Fe3Ag (Pm-3m, #221)
functional: GGA-PBEsol
bulk modulus: 180 GPa